Calculated properties

Q: What does RPBE give for the (111) surface of MoFeP in P4/nmm (remark: on (111), next to Fe and Mo)?
A: The RPBE energy barrier for N2 dissociation from the molecularly adsorbed state is 1.23 eV, the activation barrier Ea for dissociating gaseous N2 on the surface, calculated with the RPBE functional is 0.80 eV, the DFT-RPBE energy of side-by-side N2 dissociation products is 0.07 eV and the DFT-RPBE transition state energy for dissociative chemisorption of N2 is 0.80 eV.